According to r²SCAN+rVV10, harmonic, TaTi2S6 (space group P-31m, No. 162) (at: M) has a band-edge frequency ratio f_upper/f_lower of the first phononic bandgap calculated with r2SCAN (1 if no gap exists) of 1, a vibrational zero-point energy at the r²SCAN level of 43.8 meV atom⁻¹, a r²SCAN-calculated S_vib at 298 K of 238.5 J/(mol K) and a lowest phonon frequency at the M point (r2SCAN, negative if imaginary) of 51 cm^-1.
At the r²SCAN+D4, harmonic level, GeTeS (space group P2_1/c, No. 14) shows a band-edge frequency ratio f_upper/f_lower of the first phononic bandgap calculated with r2SCAN (1 if no gap exists) of 1.25, a vibrational zero-point energy at the r²SCAN level of 32.5 meV atom⁻¹ and a r²SCAN-calculated S_vib at 298 K of 114.0 J/(mol K).
According to r²SCAN, harmonic, RhLa2 (space group Pnnm, No. 58) has a band-edge frequency ratio f_upper/f_lower of the first phononic bandgap calculated with r2SCAN (1 if no gap exists) of 1, a vibrational zero-point energy at the r²SCAN level of 14.8 meV atom⁻¹ and a r²SCAN-calculated S_vib at 298 K of 153.9 J/(mol K).
At the r²SCAN, harmonic level, SnGe2O6 (space group P-31m) shows a band-edge frequency ratio f_upper/f_lower of the first phononic bandgap calculated with r2SCAN (1 if no gap exists) of 1.02, a vibrational zero-point energy at the r²SCAN level of 80.5 meV atom⁻¹ and a r²SCAN-calculated S_vib at 298 K of 129.6 J/(mol K).
According to r²SCAN, harmonic, VMo2 (space group P-3m1) has a band-edge frequency ratio f_upper/f_lower of the first phononic bandgap calculated with r2SCAN (1 if no gap exists) of 1, a vibrational zero-point energy at the r²SCAN level of 40.7 meV atom⁻¹ and a r²SCAN-calculated S_vib at 298 K of 77.1 J/(mol K).
According to r²SCAN, harmonic, Zn2SrO3 (space group Cmc2_1, No. 36) has a band-edge frequency ratio f_upper/f_lower of the first phononic bandgap calculated with r2SCAN (1 if no gap exists) of 1.11, a vibrational zero-point energy at the r²SCAN level of 53.2 meV atom⁻¹ and a r²SCAN-calculated S_vib at 298 K of 148.8 J/(mol K).
At the r²SCAN, harmonic level, Ba3Nb2S7 (space group I4/mmm) shows a band-edge frequency ratio f_upper/f_lower of the first phononic bandgap calculated with r2SCAN (1 if no gap exists) of 1.03, a vibrational zero-point energy at the r²SCAN level of 32.3 meV atom⁻¹ and a r²SCAN-calculated S_vib at 298 K of 424 J/(mol K).
At the r²SCAN, harmonic level, Sr4W3S7 (space group Fm-3m) shows a band-edge frequency ratio f_upper/f_lower of the first phononic bandgap calculated with r2SCAN (1 if no gap exists) of 1.09, a vibrational zero-point energy at the r²SCAN level of 34.7 meV atom⁻¹ and a r²SCAN-calculated S_vib at 298 K of 440 J/(mol K).